First-principles data

P2 S1 Zr6 in #12; r2SCAN meta-GGA; average atomic basin volume of zirconium from Bader analysis: 18.2 Å³; average atomic basin volume of phosphorus from Bader analysis: 22.9 Å³; average atomic basin volume of sulfur from Bader analysis: 20.1 Å³
Al1 Fe6 Ir1 in #166; r²SCAN+rVV10; average DOS within approximately ±0.2 eV of the Fermi level: 0.536 states/eV per atom; spin polarization near EF: -33.29 %; highest spin moment of any atom: 2.958 μ_B
ordered AlP₀.₅As₀.₅ in #156; r2SCAN meta-GGA; lattice parameter along the a axis: 3.936 Å; cell length c: 25.89 Å
Al2 Cu1 La3 O9 in #164; r2SCAN meta-GGA; Al 3p orbital occupancy per atom: 0.6; occupied Al 3p band center relative to the valence band maximum: -4.29 eV; O 2p orbital occupancy per atom: 5.0; occupied O 2p band center relative to the valence band maximum: -2.49 eV
Co1 Ni1 Pt1 Si6 in #44; MACE-MPA-0 (machine-learned potential) (remark: without LO-TO splitting); maximum zone-center phonon frequency (no LO-TO splitting): 362 cm-1
F11 Na1 Ni1 Zr2 in #12; r²SCAN+U (remark: has imaginary modes); maximum imaginary frequency in the phonon spectrum (given as negative): -71 cm-1; upper limit of the phonon spectrum: 675 cm-1; zone-center wavenumber νLO of the highest longitudinal mode: 675 cm-1
KAc2IrO6(O2) in P2/m; HSE06 hybrid DFT; largest unsigned sphere-projected magnetic moment among iridium sites: 0.75 μ_B; largest unsigned sphere-projected magnetic moment among oxygen sites: 0.28 μ_B
V3 W5 in #123; Eliashberg theory (on r²SCAN's linear response, with PBEsol's spin-orbit correction); Sommerfeld coefficient γ (r2SCAN, SOC-corrected where applicable): 10.26 mJ/(mol K²); anisotropic Eliashberg Tc (r2SCAN, with any spin-orbit correction): 0.0 K; electron-phonon coupling strength: 0.20; r2SCAN superconducting transition temperature from isotropic Eliashberg theory including any spin-orbit correction: 0.0 K; product λ⟨ω²⟩ of EPC constant and mean square phonon frequency in r2SCAN, with any SOC correction: 136 meV²; logarithmic average phonon frequency ω_log: 21.2 meV